DFT results

Compound; Space group; Functional; Mean Pa Bader volume [Å3]; Mean Ni Bader volume [Å3]; Mean C Bader volume [Å3]
C2NiPa2; I4/mmm; r2SCAN; 18.6; 15.2; 12.2